DFT results

Within r2SCAN, SrPbNb4O12 [P2/m] is found to have a unit-cell volume of 242.6 Å³, a number of formula units Z of 1 and a volume per atom of 13.48 Å³.